When CoCu₃Be₄ (P4/mmm) is calculated with r2SCAN, the field gradient Vzz (Co) is 1.00 ×10²¹ V/m², the field gradient's asymmetry (Co) is 0.00, the quadrupole coupling size (Co) is 10.2 MHz and the highest NQR line (Co) is 2.18 MHz.
We ran HSE06 + spin-orbit coupling on InAs0.6875Sb0.3125/Al0.5625Ga0.4375Sb on InAs0.6875Sb0.3125(001) and found that its electron barrier from the first layer into the second is 1.207 eV and its computed second layer's gap is 1.117 eV.
When NASICON-type RbZr₂(AsO₄)₃ is calculated with r2SCAN, the mean electron mass is 5.40 m_e.
When TiPtAuCu (I-4m2) is calculated with r2SCAN, the lowest optical phonon at the zone centre (negative if imaginary) is 85.22 cm⁻¹.